Computed values

1. α-magnesium dichloride: PET-OMAD-S+D3(BJ) (machine-learned potential) unit cell volume (hexagonal axes, Z = 3) 188.8 Å³
2. γ-InSe in R3m: BLYP (remark: it relaxed far from the starting structure) unit cell volume (hexagonal axes) 645.5 Å³, number of formula units Z 6
3. YbAs in Fm-3m: SCAN+rVV10 unit cell volume (Z = 4) 181.3 Å³, volume per atom 22.66 Å³
4. η-AuSn4 in Ccce: r²SCAN unit cell volume (20 atoms) 510.1 Å³
5. Nb2MoRu4Rh in P4/mmm: PBEsol unit cell volume (Z = 1) 116.5 Å³
6. rhombohedral Bi2GeTe4 in R-3m: LDA unit cell volume (hexagonal axes, 21 atoms) 650.4 Å³
7. monoclinic Ga4Se7Sn in Pc: vdW-DF3-opt2 unit cell volume 639.1 Å³, number of formula units Z 2
8. rhombohedral Cu2Pb3Se2Te3 in R3m: PBEsol unit cell volume (hexagonal axes) 758.6 Å³, number of formula units Z 3, volume per atom 25.29 Å³